Calculated properties

[DFT (r2SCAN)] pyrite-type O2Os: conventional cell volume = 116.2 Å³, number of atoms in the cell = 12
[DFT (r2SCAN)] tetragonal Mg2O3Zn (I4/mmm): conventional cell volume (12 atoms) = 113.1 Å³